Computed values

Formula  Symmetry  Case  Functional  Remark  Result
Sr3Zn2Si3  Cmcm  -  r2SCAN  -  theoretical band gap 0.00 eV
tetragonal Co4GaSi3Sr2  P4mm, No. 99  -  r2SCAN  -  magnetic moment 0.00 μB per atom
orthorhombic F6SnZr  Cmme, No. 67  -  r2SCAN+rVV10 shifted to the HSE06 gap  -  refractive index at long wavelengths 1.73; electronic permittivity 3.01; refractive index at 589 nm 1.76; birefringence at long wavelengths 0.043; birefringence at 589 nm 0.049; Abbe number 35
tetragonal CsH5HgRb2  I4/mcm, No. 140  -  r2SCAN + SOC  -  valence spin splitting 0.00 meV; valence spin splitting coefficient α 0.00 eV Å; conduction spin splitting 0.00 meV; conduction spin splitting coefficient α 0.00 eV Å
orthorhombic PdPtS2  Pmmm, No. 47  -  HSE06 + SOC  -  undoped conductivity over relaxation time (600 K) 0.00064 ×10¹⁸ per Ω m s; undoped conductivity over relaxation time (900 K) 0.031 ×10¹⁸ per Ω m s
Rb2K2Sr3CaP4  Fmm2  -  optB88-vdW  -  volume 35.7 Å³ per atom
α-NaFeO2-type HfN2Sr  R-3m, No. 166  interstitial N  r2SCAN with HSE06 band edges  further charges may be stable  transition level below conduction band (+3/+2) 1.10 eV; transition level above valence band (+2/+1) 0.34 eV; transition level below conduction band (+2/+1) 0.85 eV; transition level above valence band (+1/-1) 0.89 eV
monoclinic C2H4N2Te2  P21/c, No. 14  -  HISS+SOC  doubtful  hole mass (harmonic mean over directions) 2.039 m_e
AcScUO6  P-31c  -  r2SCAN shifted to the HSE06 gap  -  onset of direct absorption at 1 per μm 4.21 eV; theoretical onset above band gap 0.24 eV; onset of direct absorption at 10 per μm 4.90 eV; direct absorption at 589 nm 0.00 per μm; efficiency of an ideal solar cell 0.5 μm thick by direct absorption 0.0 %
tetragonal Ag2Ba2F2SSe  P4mm, No. 99  -  r2SCAN  -  elastic constant (C11) 101 GPa; elastic constant (C12) 30.2 GPa; elastic constant (C13) 43.2 GPa; elastic constant (C33) 67.6 GPa; elastic constant (C44) 31.1 GPa; elastic constant (C66) 20.4 GPa
CaLa2ZrO6  R-3  -  r2SCAN  -  hole mass (in the ab plane) 1.9 m_e; hole mass (along c) 2.9 m_e
Au2Cu2SnSb  I4mm  +2% biaxial strain in the (001) plane  MACE-MPA-0 (machine-learned potential)  -  volume 19.4 Å³ per atom
MgVBr4  P2/m  -  r2SCAN+U+rVV10 shifted to the HSE06 gap  -  refractive index at long wavelengths 1.88; electronic permittivity 3.55; refractive index at 589 nm 1.92; birefringence at long wavelengths 0.044; birefringence at 589 nm 0.050; Abbe number 37
triclinic C2H8N4O4Se  P-1, No. 2  -  r2SCAN + SOC  -  valence spin splitting 0.00 meV; valence spin splitting coefficient α 0.00 eV Å; conduction spin splitting 0.00 meV; conduction spin splitting coefficient α 0.00 eV Å
tetragonal Si2TiZr2  P4/mbm, No. 127  -  r2SCAN  -  field gradient Vzz (Zr) 0.91 ×10²¹ V/m²; field gradient's asymmetry (Zr) 0.20; quadrupole coupling size (Zr) 3.85 MHz; highest NQR line (Zr) 1.15 MHz; field gradient Vzz (Ti) 0.41 ×10²¹ V/m²; field gradient's asymmetry (Ti) 0.00
monoclinic CaIrSr3  C2/c, No. 15  -  r2SCAN+rVV10  -  volume 41.4 Å³ per atom